r2SCAN+rVV10 predicts that trigonal Li₂TeCl₆ (space group P3̄1m) has a nearest neighbours (Li–Cl) of 2.56 Å and a nearest neighbours (Te–Cl) of 2.56 Å.